First-principles data

Task: estimate the r²SCAN with HSE06 band edges result for the V_O defect in Ca2Se3O8 in P-1, No. 2 (Wyckoff position 2i (0.25, 0.07, 0.96), at the chemical potential limit that most favours the defect) (remark: further charges may be stable).
Answer: defect formation enthalpy with the Fermi energy at midgap 1.27 eV

Task: estimate the r²SCAN with HSE06 band edges result for the H_i defect in Cu2O3 in Fdd2, No. 43 (μi fixed by the host's decomposition phases) (remark: further charges may be stable).
Answer: defect formation enthalpy with the Fermi energy at midgap -0.26 eV

Q: What does r²SCAN with HSE06 band edges give for Sr on Ag's site in AgIr(SO4)2 in C2/m (in the growth that favours it most) (remark: further charges may be stable)?
A: The defect formation enthalpy with the Fermi energy at midgap is 1.61 eV.

Q: What does r²SCAN with HSE06 band edges give for the P_S defect in ordered BeTe0.5S0.5 in I-42d, No. 122 (at the chemical potential limit most favorable to the defect) (remark: further charges may be stable)?
A: The defect formation enthalpy with the Fermi energy at midgap is 0.17 eV.

Task: estimate the r²SCAN with HSE06 band edges result for the V_Cd defect in CdAg4Si2S7 in Cc, No. 9 (at the chemical potential limit most favorable to the defect) (remark: further charges may be stable).
Answer: defect formation enthalpy with the Fermi energy at midgap 0.11 eV

Q: What does r²SCAN with HSE06 band edges give for the V_Nb defect in NbO2 in P2_1/c, No. 14 (at the chemical potential limit most favorable to the defect)?
A: The defect formation enthalpy with the Fermi energy at midgap is 1.26 eV.

Task: estimate the r²SCAN with HSE06 band edges result for the V_Mg defect in clinopyroxene MgGeO3 in C2/c, No. 15 (at (0, 0.73, 0.25), Wyckoff 4e, for the growth condition that minimizes the defect's E_f) (remark: further charges may be stable).
Answer: defect formation enthalpy with the Fermi energy at midgap 3.30 eV

Task: estimate the r²SCAN with HSE06 band edges result for the In_Sn defect in orthorhombic SnCa2 (at the chemical potential limit most favorable to the defect).
Answer: defect formation enthalpy with the Fermi energy at midgap 0.09 eV

Task: estimate the r²SCAN+rVV10 with HSE06 band edges result for the Na_Cs defect in NaCsTe in P4/nmm, No. 129 (at the chemical potential limit most favorable to the defect).
Answer: defect formation enthalpy with the Fermi energy at midgap 0.53 eV

Q: What does r²SCAN with HSE06 band edges give for the N_O defect in InO in I4/mmm, No. 139 (at the chemical potential limit most favorable to the defect) (remark: further charges may be stable)?
A: The defect formation enthalpy with the Fermi energy at midgap is 2.39 eV.

Q: What does r²SCAN with HSE06 band edges give for Se on S's site in ternary skutterudite Ge3Ir2S3 in R-3 (site 18f at 0.05 0.6 0.1, in the growth that favours it most)?
A: The defect formation enthalpy with the Fermi energy at midgap is 0.10 eV.

Q: What does r²SCAN+rVV10 with HSE06 band edges give for the Te_Bi defect in Bi2Ca4O in I4/mmm, No. 139 (at the chemical potential limit most favorable to the defect)?
A: The defect formation enthalpy with the Fermi energy at midgap is -0.16 eV.

Task: estimate the r²SCAN with HSE06 band edges result for the Mg_Ca defect in CaP2O6 in Cc, No. 9 (4a (-0.0, 0.43, 0.51), allowed μi giving the lowest defect ΔHf).
Answer: defect formation enthalpy with the Fermi energy at midgap 0.81 eV

Q: What does r²SCAN with HSE06 band edges give for the Mg_Sc defect in MoSc6O12 in R-3, No. 148 (at the chemical potential limit most favorable to the defect)?
A: The defect formation enthalpy with the Fermi energy at midgap is 1.04 eV.

Task: estimate the r²SCAN+rVV10 with HSE06 band edges result for interstitial Te in rock-salt PbTe in Fm-3m (in the growth that favours it most) (remark: further charges may be stable).
Answer: defect formation enthalpy with the Fermi energy at midgap 2.12 eV

Task: estimate the r²SCAN+rVV10 with HSE06 band edges result for the H_i defect in rock salt LaP in Fm-3m, No. 225 (at the chemical potential limit most favorable to the defect).
Answer: defect formation enthalpy with the Fermi energy at midgap 0.61 eV

Task: estimate the r²SCAN+rVV10 with HSE06 band edges result for the V_O defect in alpha-Zr(HPO4)2·H2O (at (0.26, 0.73, 0.77), Wyckoff 4e, for the growth condition that minimizes the defect's E_f) (remark: further charges may be stable; The perfect crystal gains by a distortion that a defect or a carrier set off in another calculation, so it is probably unstable at 0 K, and these numbers are for the undistorted form).
Answer: defect formation enthalpy with the Fermi energy at midgap 1.67 eV

Task: estimate the r²SCAN with HSE06 band edges result for the V_Hf defect in Zr2HfCa3N6 in C2/m, No. 12 (at the chemical potential limit most favorable to the defect) (remark: further charges may be stable).
Answer: defect formation enthalpy with the Fermi energy at midgap 6.39 eV

Task: estimate the r²SCAN+rVV10 with HSE06 band edges result for the H_i defect in GaAgP2Se6 in P-31c, No. 163 (at the chemical potential limit most favorable to the defect).
Answer: defect formation enthalpy with the Fermi energy at midgap 1.35 eV

Q: What does r²SCAN+rVV10 with HSE06 band edges give for Se on Sb's site in hexagonal Rb3Sb in P63/mmc (in the growth that favours it most)?
A: The defect formation enthalpy with the Fermi energy at midgap is 0.03 eV.

Task: estimate the r²SCAN with HSE06 band edges result for the P_S defect in hexagonal Ga2S3 in P6_1, No. 169 (6a (0.0, 0.35, 0.87), allowed μi giving the lowest defect ΔHf).
Answer: defect formation enthalpy with the Fermi energy at midgap 0.72 eV

Q: What does r²SCAN+rVV10 with HSE06 band edges give for S vacancy in AgInSeS in I212121 (in the growth that favours it most) (remark: further charges may be stable)?
A: The defect formation enthalpy with the Fermi energy at midgap is 1.60 eV.

Q: What does r²SCAN with HSE06 band edges give for Sn on Bi's site in BiInO3 in Pna21 (in the growth that favours it most)?
A: The defect formation enthalpy with the Fermi energy at midgap is 1.39 eV.

Task: estimate the r²SCAN with HSE06 band edges result for the N_As defect in RuVAs in F-43m, No. 216 (at the chemical potential limit most favorable to the defect) (remark: further charges may be stable).
Answer: defect formation enthalpy with the Fermi energy at midgap 5.50 eV

Q: What does r²SCAN+rVV10 with HSE06 band edges give for the Cd_i defect in ordered Hg0.25Cd0.75S in P-43m, No. 215 (at the chemical potential limit most favorable to the defect) (remark: further charges may be stable)?
A: The defect formation enthalpy with the Fermi energy at midgap is 1.21 eV.

Task: estimate the r²SCAN+rVV10 with HSE06 band edges result for the In_Cd defect in ordered Hg0.25Cd0.75Cl2 in R-3m, No. 166 (μi fixed by the host's decomposition phases) (remark: further charges may be stable).
Answer: defect formation enthalpy with the Fermi energy at midgap 0.10 eV

Q: What does r²SCAN with HSE06 band edges give for the La_Ca defect in TiCa2O4 in Pnma, No. 62 (Wyckoff 4c, x = 0.22, y = 0.25, z = 0.49, in the chemical potential limit that most favors the defect) (remark: further charges may be stable)?
A: The defect formation enthalpy with the Fermi energy at midgap is -0.91 eV.

Q: What does r²SCAN with HSE06 band edges give for the N_Se defect in ordered Mg0.5Zn0.5Se0.5S0.5 in R3m, No. 160 (at the chemical potential limit most favorable to the defect) (remark: further charges may be stable)?
A: The defect formation enthalpy with the Fermi energy at midgap is 1.91 eV.

Task: estimate the r²SCAN with HSE06 band edges result for the H_i defect in SbP5O14 in Pnma, No. 62 (at the chemical potential limit most favorable to the defect).
Answer: defect formation enthalpy with the Fermi energy at midgap 0.72 eV

Task: estimate the r²SCAN+rVV10 with HSE06 band edges result for the V_Zn defect in BeZn3Te4 in P-43m, No. 215 (at the chemical potential limit most favorable to the defect) (remark: further charges may be stable).
Answer: defect formation enthalpy with the Fermi energy at midgap -0.11 eV

Task: estimate the r²SCAN+rVV10 with HSE06 band edges result for the N_Si defect in GaSr2SiP in P2_1/m, No. 11 (at the chemical potential limit most favorable to the defect).
Answer: defect formation enthalpy with the Fermi energy at midgap 3.23 eV

Task: estimate the r²SCAN with HSE06 band edges result for the H_i defect in cubic Y2O3 (at the chemical potential limit most favorable to the defect).
Answer: defect formation enthalpy with the Fermi energy at midgap 0.86 eV